When KNdGeS4 [P21] (at a temperature of 300 K) is calculated with r2SCAN+rVV10, the lattice thermal conductivity κL of an individual 100 nm crystallite along the a axis is 1.0 W/m-K, the lattice thermal conductivity along the b axis within a single 100 nm grain is 0.91 W/m-K and the intragranular κ_lat along the c axis (grain size 100 nm) is 0.49 W/m-K.